First-principles data

| Compound | Symmetry | System | Functional | Remark | Result |
|---|---|---|---|---|---|
| WSi2(110)/1L WSe2 | - | - | r2SCAN+rVV10 | - | unrelaxed work of separation 0.652 J/m²; spacing 2.915 Å; work function of the contact 4.316 eV; change of vacuum level on adding the sheet -0.194 eV |
| SrMgAuGe2 (strontium magnesium gold germanide) | I-4m2 | - | r2SCAN | - | unscreened plasma energy of free electrons 4.52 eV; lowest plasmon 13.47 eV; sunlight absorbed by an opaque piece 51 %; daylight through a 10 nm film 33 %; width of hyperbolic range 0.00 eV; mean interband ε2 from 800 to 2500 nm 12 |
| Sc4RhCo2Cd intermetallic | R-3m | - | PBEsol | - | net magnetic moment 0.0 μB/atom |
| Ti6GaC (titanium gallium carbide) | R-3 | (11-20) face, 3.9-Å-thick slab | LDA | doubtful: it includes the strain energy of another functional's geometry | surface energy 2.2 J/m2 |
| LaY3Ag4 | P4/mmm | - | r2SCAN | - | states at the Fermi level per eV per atom of its element (La 5d) 0.91; states at the Fermi level per eV per atom of its element (La 4f) 0.13; states at the Fermi level per eV per atom of its element (Y 4d) 0.85; states at the Fermi level per eV per atom of its element (Ag 4d) 0.058 |
| InTaO3 | Fd-3m | - | r2SCAN | - | shear modulus 83 GPa; Young's modulus 209 GPa |
| ferroelectric lithium metaniobate | - | Nb_i | HSE06 | further charges may be stable | zero phonon line (hole capture at charge +4) 3.58 eV; relaxation energy (hole capture at charge +4) 0.99 eV; mean phonon energy (hole capture at charge +4) 75 meV; lower bound on the Huang Rhys factor (hole capture at charge +4) 13.2; classical barrier to nonradiative capture (hole capture at charge +4) 1.70 eV; emission peak if radiative (hole capture at charge +4) 2.59 eV |
| BaSb2 | P21/m | (001) surface, ending in Sb over Ba | r2SCAN+rVV10 | - | outer atoms move out from slab middle (Sb) -0.47 Å |
| ReAlGe | I4mm | - | r2SCAN | - | mean electron effective mass 0.39 m_e |
| TiAuAl | F-43m | - | r2SCAN | - | rms displacement along one axis at 0 K (Ti) 0.041 Å; rms displacement along one axis at 0 K (Au) 0.029 Å; rms displacement along one axis at 0 K (Al) 0.050 Å |
| melt-quenched amorphous (ZnO)0.731(In2O3)0.198(WO3)0.072 | - | - | r2SCAN with HSE06's shift | a learned potential made the glass | refractive index at 633 nm 2.102 |
| cubic caesium potassium antimonide | - | Rb_Cs, 1 of 8 replaced | r2SCAN | - | substitution energy 0.1 eV |
| Y2PdPt | P21/m | - | r2SCAN | - | mean Bader basin volume (Y) 15.6 Å³; mean Bader basin volume (Pd) 27.1 Å³; mean Bader basin volume (Pt) 30.4 Å³ |
| Sc3Ni2Ag3 intermetallic | P-62m | - | r2SCAN | - | electrons per atom (filled shells, Sc 3d) 1.9; band centre from the Fermi level (filled shells, Sc 3d) -2.03 eV; electrons per atom (filled shells, Ni 3d) 8.9; band centre from the Fermi level (filled shells, Ni 3d) -1.96 eV; electrons per atom (filled shells, Ag 4d) 9.8; band centre from the Fermi level (filled shells, Ag 4d) -5.20 eV |
| Cs2CdP2O7 | Pnma | - | r2SCAN | - | electron mass (along b) 0.46 m_e; electron mass (along c) 0.49 m_e; electron mass (along a) 0.74 m_e |
| AgInS2 | Pna21 | - | r2SCAN | - | elastic constant (C11) 77.2 GPa; elastic constant (C12) 49.7 GPa; elastic constant (C13) 44.0 GPa; elastic constant (C22) 77.0 GPa; elastic constant (C23) 44.7 GPa; elastic constant (C33) 92.7 GPa |
| C4H5N | Pnma | - | r2SCAN+rVV10 | - | energy above hull 179 meV/atom; cohesive energy 4.76 eV/atom; density 1.25 g/cm³ |
| AgIn2SbTe2 | Cmc21 | electrons | r2SCAN+SOC | The undoped crystal's own electrons and holes change the coefficient by 10 μV/K or more up to 10¹⁸ per cm³ at 600 K and up to 10¹⁹ at 900 K, and the second set's often at heavier doping and lower temperature too. Those values hang on the gap, and on giving electrons and holes the same relaxation time. r2SCAN usually makes a gap too narrow. HSE06 gives these bands a gap of 0.35 eV | Seebeck coefficient at 900 K (doping 1e+18 per cm³) -119 μV/K; Seebeck coefficient at 900 K (doping 1e+19 per cm³) -163 μV/K; Seebeck coefficient at 900 K (doping 1e+20 per cm³) -175 μV/K |
| Y3ZrSb4 (yttrium zirconium antimonide) | P2/c | - | r2SCAN+rVV10 | - | field gradient Vzz (Zr) 0.77 ×10²¹ V/m²; field gradient's asymmetry (Zr) 0.09; quadrupole coupling size (Zr) 3.29 MHz; highest NQR line (Zr) 0.987 MHz |
| PdPtZn3Sn2 | P63/mmc | - | r2SCAN | - | bulk modulus 114 GPa |
| Ba2MgS3 (barium magnesium sulfide) | Pnma | 600 K | r2SCAN+rVV10 | - | cubic forces at classical thermal displacements percent of harmonic 27; four phonon percent of heat carrying phonons scattering 9; tunnelling percent of conductivity 15 |
| LaIrCu intermetallic | C2/m | neutral Va_Ir, 36-atom host supercell, chemical potentials taken from the elemental phases | HSE06 | doubtful: it includes the strain energy of another functional's geometry | formation energy 2.3 eV |
| Sn2IF3 | C222_1 | - | r2SCAN | - | bulk modulus 13 GPa |
| orthorhombic ZrO2(110) grown on cubic InAs(110) | - | - | r2SCAN+rVV10 | - | work of separation 0.73 J/m²; shortest distance across 2.09 Å; interface dipole -1.45 eV |
| LaCN2F | Cmcm | - | PBEsol | - | calculated band gap 2.6 eV |
| Ca2LaNbO6 | R3 | at 16 GPa | PBEsol | - | lowest optical phonon at the zone centre (negative if imaginary) 148.8 cm⁻¹; mean electronic relative permittivity 4.750; long-wavelength refractive index (mean over directions) 2.179; birefringence (extraordinary less ordinary index) -0.071 |
| Ca5Mg2Ga2 intermetallic | Cmce | - | r2SCAN | - | mean Bader basin volume (Ca) 18.0 Å³; mean Bader basin volume (Mg) 52.8 Å³; mean Bader basin volume (Ga) 42.0 Å³ |
| Tl2MnCl4 (thallium manganese chloride) | P2_1/m | - | r2SCAN+rVV10 | - | volume 28 Å³/atom |
| SrV4O9 (strontium vanadium oxide) | P4/n | O 1s core level | r2SCAN+U | - | binding energy from the valence band top 529.71 eV |
| MgPdTeO6 | P321 | (10-12) face | r2SCAN | may be polar | surface energy 1.3 J/m2 |
| LuScS2Br2 | - | sheet | PBEsol | doubtful | ionization energy 6.7 eV |
| Ba3Gd2O7 (barium gadolinium oxide) | I4/mmm | 155Gd Mössbauer parameters | r2SCAN | - | isomer shift against a source in SmPd3 (Gd) 0.03 mm/s; quadrupole coupling (Gd) 3.35 mm/s; field gradient Vzz (Gd) 7.60 ×10²¹ V/m²; field gradient's asymmetry (Gd) 0.00 |